| Compound | Space group | Case | Method | Result |
|---|---|---|---|---|
| Sc4NiAl12 | Im-3m | - | r2SCAN | energy above the convex hull 27 meV/atom; E_coh per atom 4.25 eV per atom; DOS at EF 0.29 per eV per atom; bare electronic specific heat coefficient γ 11.7 mJ/(mol K²); theoretical density 3.27 g/cm3 |
| Hf2P | Pnnm | - | r2SCAN | energy above the convex hull 0.0 meV/atom; E_coh per atom 6.47 eV per atom; DOS at EF 0.51 per eV per atom; bare electronic specific heat coefficient γ 3.60 mJ/(mol K²); theoretical density 11.71 g/cm3; ΔEf with SOC -1.098 eV per atom |
| Hf4AuZnC2 | P-6m2 | - | r2SCAN | energy above the convex hull 89 meV/atom; E_coh per atom 6.39 eV per atom; DOS at EF 0.50 per eV per atom; bare electronic specific heat coefficient γ 9.36 mJ/(mol K²); theoretical density 12.72 g/cm3; ΔEf with SOC -0.704 eV per atom |
| NiAg8 | I4/mmm | - | PBEsol+DMFT | Sommerfeld parameter γ 10.917 mJ/(mol K²) |
| BaPdAs | P-6m2 | (11-20) surface, 6.5-Å-thick slab | PBEsol+DMFT | Sommerfeld parameter γ 6.123 mJ/(mol K²) |
| K2Mn(SeO4)2·2H2O | P-1 | - | r2SCAN+U | entropy of lattice vibrations at 50 K 44 J/(mol K); entropy of lattice vibrations at 100 K 129 J/(mol K); entropy of lattice vibrations at 200 K 276 J/(mol K); entropy of lattice vibrations at 298 K 391 J/(mol K); entropy of lattice vibrations at 600 K 642 J/(mol K); entropy of lattice vibrations at 1000 K 851 J/(mol K) |
| Ba2CaS3 | P-3m1 | - | PBEsol | S(298.15 K) 216.36 J/(mol K) |
| W2TiSi2C5 | P3m1 | - | PBEsol+DMFT | Sommerfeld parameter γ 15.07 mJ/(mol K²) |
| Ni2AlO4 | Fd-3m | - | r2SCAN+U | energy above the convex hull 51 meV/atom; DOS at EF 0.42 per eV per atom; bare electronic specific heat coefficient γ 6.93 mJ/(mol K²); theoretical density 5.16 g/cm3 |
| HfFe2Sn | Fm-3m | - | PBEsol+DMFT | Sommerfeld parameter γ 1.392 mJ/(mol K²) |
| NbTiGeSi3 | C2 | - | PBEsol+DMFT | Sommerfeld parameter γ 4.056 mJ/(mol K²) |
| MnF4 | I41/a | - | r2SCAN+U | entropy of lattice vibrations at 50 K 7.5 J/(mol K); entropy of lattice vibrations at 100 K 27.0 J/(mol K); entropy of lattice vibrations at 200 K 68.5 J/(mol K); entropy of lattice vibrations at 298 K 103.5 J/(mol K); entropy of lattice vibrations at 600 K 178.5 J/(mol K); entropy of lattice vibrations at 1000 K 239.5 J/(mol K) |
| MgAu3Al2 | P4/mmm | - | r2SCAN | energy above the convex hull 96 meV/atom; E_coh per atom 3.59 eV per atom; DOS at EF 0.27 per eV per atom; bare electronic specific heat coefficient γ 3.84 mJ/(mol K²); theoretical density 11.18 g/cm3; ΔEf with SOC -0.416 eV per atom |
| BiGa2RuO8 | Cmmm | - | r2SCAN | molar heat capacity at constant volume at 50 K 28 J/(mol K); molar heat capacity at constant volume at 100 K 84 J/(mol K); molar heat capacity at constant volume at 200 K 174 J/(mol K); molar heat capacity at constant volume at 298 K 224 J/(mol K); molar heat capacity at constant volume at 600 K 276 J/(mol K); molar heat capacity at constant volume at 1000 K 290 J/(mol K) |
| Ni5Al2Ge | I4/mmm | - | r2SCAN | energy above the convex hull 61 meV/atom; E_coh per atom 4.69 eV per atom; DOS at EF 0.49 per eV per atom; bare electronic specific heat coefficient γ 9.20 mJ/(mol K²); theoretical density 7.63 g/cm3 |
| NpAm4O10 | I4/mmm | - | r2SCAN | energy above the convex hull 13 meV/atom; E_coh per atom 6.02 eV per atom; DOS at EF 0.62 per eV per atom; bare electronic specific heat coefficient γ 21.9 mJ/(mol K²); theoretical density 11.65 g/cm3; ΔEf with SOC -3.320 eV per atom |